First-principles data

Formula, Space group, Case, Theory, Remark, Result
Hf3Zr3In2, Pmmm, -, DFT (r2SCAN), -, volume 21.9 Å³/atom
ordered Cd0.2Hg0.8Se0.8Te0.2, Imm2, -, Stillinger-Weber (force field), -, shear modulus (Hill average) 18.92 GPa; Young's modulus (Hill average) 50.30 GPa; Poisson's ratio (Hill average) 0.329; longitudinal speed of sound in a polycrystal 3.102 km/s; transverse speed of sound in a polycrystal 1.565 km/s; elastic Debye temperature 169.6 K
W2O3(PO4)2, Pnma, T = 600 K, DFT (r2SCAN), -, lattice thermal conductivity within one 100 nm grain (a) 1.0 W/(m K); lattice thermal conductivity within one 100 nm grain (b) 2.6 W/(m K); lattice thermal conductivity within one 100 nm grain (c) 1.2 W/(m K)
HoZnPO, R-3m, -, DFT (r2SCAN), -, field gradient Vzz (Zn) 3.73 ×10²¹ V/m²; field gradient's asymmetry (Zn) 0.00; quadrupole coupling size (Zn) 11.0 MHz; highest NQR line (Zn) 3.30 MHz
CaGeI4, C2/m, -, r2SCAN+rVV10, -, mean electron effective mass 0.42 m_e
MgPb3S3Se, R3m, -, DFT (r2SCAN), -, volume 25.0 Å³/atom
LiTlPbI4, P21/m, -, r2SCAN+rVV10, -, "electrons per atom (filled shells, Tl 6s) 2.0; band centre from the valence band top (filled shells, Tl 6s) -3.94 eV; electrons per atom (filled shells, Tl 6p) 0.9; electrons per atom (filled shells, Pb 6s) 2.0; band centre from the valence band top (filled shells, Pb 6s) -7.04 eV; electrons per atom (filled shells, Pb 6p) 1.5"
CsH2I, Pmmn, "biaxial ε∥ = +0.8%, (001) plane", DFT-PBEsol, -, lowest optical phonon at the zone centre (negative if imaginary) -145.3 cm⁻¹; mean electronic relative permittivity 2.926; long-wavelength refractive index (mean over directions) 1.711
BaTe2, C2/c, -, r2SCAN+rVV10, -, electron mass (along a) 0.067 m_e; electron mass (along b) 0.23 m_e; electron mass (normal to the ab plane) 2.4 m_e
CsZr12Si12Te7Se5I, Amm2, -, DFT (r2SCAN), -, net magnetic moment 0.00 μB/atom
SrY2O4, Cmcm, at 300 K, DFT (r2SCAN), -, frequency below which heat is carried in 100 nm grains (50%) 108 cm-1; frequency below which heat is carried in 100 nm grains (90%) 227 cm-1
ScTi3N4(110) surface, Cmmm, half a layer of ScTi termination above 2 N, DFT (r2SCAN), -, outer atoms move out from slab middle (Sc) -0.12 Å; outer atoms move out from slab middle (Ti) -0.37 Å
Ra2HgSn, Amm2, -, DFT (r2SCAN), -, net magnetic moment 0.00 μB/atom
CuGaSe2 (110)/Si (110) interface, -, -, r2SCAN+rVV10, -, work of separation 2.05 J/m²; shortest distance across 2.23 Å; interface dipole -0.283 eV
CsAcMnSe3, Cmcm, -, DFT (r2SCAN), -, Neel temperature 32 K; mean field temperature 112 K; Curie Weiss temperature -145 K; magnon bandwidth 13 meV; fastest magnon speed 9.1 km/s; slowest magnon speed 0.21 km/s
AgIn5Te4Se4, P-42m, -, r2SCAN+rVV10, -, bulk over shear modulus 2.18; longitudinal sound speed 2.98 km/s; transverse sound speed 1.59 km/s; mean sound speed 1.78 km/s; Debye temperature 167 K; minimum lattice thermal conductivity 0.34 W/(m K)
ZnGeO3, Amm2, -, DFT-PBEsol, -, lowest optical phonon at the zone centre (negative if imaginary) 39.43 cm⁻¹
Cs2SnO12H6, P-3, -, r2SCAN+rVV10, -, electron mass (in the ab plane) 2.5 m_e; electron mass (along c) 1.6 m_e
LaTi2Ga4, I4/mmm, -, DFT (r2SCAN), -, shear modulus 30.0 GPa; Young's modulus 81.2 GPa; Poisson ratio 0.35; density 6.47 g/cm³; hydrostatic bulk modulus 90.6 GPa; universal anisotropy index 5.8
MnCr2Te6, C2/m, -, r2SCAN+rVV10, -, nearest neighbours (Cr–Te) 2.69 Å; nearest neighbours (Mn–Te) 2.69 Å
Cu2MgGeTe4, I-42m, p-type carriers, r2SCAN+SOC, "The undoped crystal's own electrons and holes change the coefficient by 10 μV/K or more up to 10¹⁸ per cm³ at 300 K, up to 10¹⁹ at 600 K and up to 10²⁰ at 900 K, and the second set's often at heavier doping and lower temperature too. Those values hang on the gap, and on giving electrons and holes the same relaxation time. r2SCAN usually makes a gap too narrow. HSE06 gives these bands a gap of 0.71 eV", "highest power factor over relaxation time (with a coefficient of at least 100 microvolt per K, 600 K) 16 ×10¹⁰ W/(m K² s)"
AgGeSiP3, Cm, "Al(Si) center, defect formation energy minimized over growth conditions", r2SCAN with HSE06 band edges, -, formation energy with Fermi level at valence band top (charge 0) 0.07 eV; formation energy with Fermi level at valence band top (charge -1) 0.12 eV
Rb3Ac3NpSe8, R-3m, -, r2SCAN+rVV10, -, electron density of states mass 6.8 m_e; effective density of conduction states at 300 K 4.5e+20 per cm³; distance to the next conduction band of its spin 0.00 eV; hole mass 3.5 m_e; hole density of states mass 3.1 m_e; effective density of valence states at 300 K 1.4e+20 per cm³
Li2Pt(IO3)6, P3, Li(Pt) center, r2SCAN with HSE06 band edges, further charges may be stable, unpaired electrons (charge -1) 0.00; unpaired electrons (charge -2) 1; unpaired electrons (charge -3) 0.00